Calculated properties

r2SCAN meta-GGA run on Ti3Ni2Pd [P4/mmm] finished: Ti 3d partial density of states at the Fermi level per eV per Ti atom = 0.89, Ni 3d partial density of states at the Fermi level per eV per Ni atom = 0.54, Pd 4d partial density of states at the Fermi level per eV per Pd atom = 0.27
r2SCAN meta-GGA run on BaMgCuAs2 [I-4m2] finished: Ba 5d partial density of states at the Fermi level per eV per Ba atom = 0.18, Cu 3d partial density of states at the Fermi level per eV per Cu atom = 0.38, As 4s partial density of states at the Fermi level per eV per As atom = 0.009, As 4p partial density of states at the Fermi level per eV per As atom = 0.83
r2SCAN+rVV10 run on VTe4 [P4/nbm] finished: V 3d partial density of states at the Fermi level per eV per V atom = 0.36, Te 5s partial density of states at the Fermi level per eV per Te atom = 0.006, Te 5p partial density of states at the Fermi level per eV per Te atom = 0.14
r2SCAN meta-GGA run on La2YCu2Al7 [R-3m] finished: La 5d partial density of states at the Fermi level per eV per La atom = 0.66, La 4f partial density of states at the Fermi level per eV per La atom = 0.069, Y 4d partial density of states at the Fermi level per eV per Y atom = 0.76, Cu 3d partial density of states at the Fermi level per eV per Cu atom = 0.061, Al 3p partial density of states at the Fermi level per eV per Al atom = 0.24
r2SCAN meta-GGA run on RhPd2Pt8 [C2/m] finished: Rh 4d partial density of states at the Fermi level per eV per Rh atom = 1.77, Pd 4d partial density of states at the Fermi level per eV per Pd atom = 1.19, Pt 5d partial density of states at the Fermi level per eV per Pt atom = 1.29
r2SCAN meta-GGA run on Y8CuAg2 [Cm] finished: Y 4d partial density of states at the Fermi level per eV per Y atom = 0.88, Cu 3d partial density of states at the Fermi level per eV per Cu atom = 0.066, Ag 4d partial density of states at the Fermi level per eV per Ag atom = 0.059
r2SCAN meta-GGA run on La3Pd2Ag4 [C2/m] finished: La 5d partial density of states at the Fermi level per eV per La atom = 1.10, La 4f partial density of states at the Fermi level per eV per La atom = 0.11, Pd 4d partial density of states at the Fermi level per eV per Pd atom = 0.12, Ag 4d partial density of states at the Fermi level per eV per Ag atom = 0.036
r2SCAN meta-GGA run on LaScPt2Ga2 [P-3m1] finished: La 5d partial density of states at the Fermi level per eV per La atom = 0.63, La 4f partial density of states at the Fermi level per eV per La atom = 0.099, Sc 3d partial density of states at the Fermi level per eV per Sc atom = 0.64, Pt 5d partial density of states at the Fermi level per eV per Pt atom = 0.22, Ga 4s partial density of states at the Fermi level per eV per Ga atom = 0.022, Ga 4p partial density of states at the Fermi level per eV per Ga atom = 0.64